Co<sub>3</sub>Ni in P6<sub>3</sub>/mmc, (0001) slab; r2SCAN; r2SCAN molecular adsorption energy of H<sub>2</sub>O: -0.34 eV